{"compound": "Ag4Zn4Al", "space_group": "I4/mmm", "method": "DFT (r2SCAN)", "unit cell volume [Å³]": 279.2, "number of atoms in the cell": 18, "volume per atom [Å³]": 15.51}
{"compound": "Pt6PdSi2", "space_group": "P-62m, No. 189", "method": "DFT-PBEsol", "unit cell volume [Å³]": 134.5, "number of atoms in the cell": 9}
{"compound": "Mn2Co5Si12", "space_group": "P4/mmm, No. 123", "method": "DFT (r2SCAN)", "unit cell volume (Z = 1) [Å³]": 228.4}
{"compound": "Na2AgTaSe4", "space_group": "P-42m, No. 111", "method": "r2SCAN+rVV10", "unit cell volume (Z = 1) [Å³]": 307.2}
{"compound": "Mn2Pd2H", "space_group": "Cmce", "method": "DFT (r2SCAN)", "unit cell volume [Å³]": 250.6, "number of atoms in the cell": 20}
{"compound": "PbBi2Te2", "space_group": "R-3m, No. 166", "method": "r2SCAN+rVV10", "unit cell volume (hexagonal axes) [Å³]": 503.7, "number of formula units Z": 3}
{"compound": "rhombohedral Sb", "space_group": "R-3m", "method": "DFT-PBE", "unit cell volume (hexagonal axes) [Å³]": 190.6, "number of atoms in the cell": 6, "volume per atom [Å³]": 31.77}
{"compound": "MgTi2O4", "space_group": "Fd-3m", "method": "BEEF-vdW", "unit cell volume (Z = 8) [Å³]": 628.9}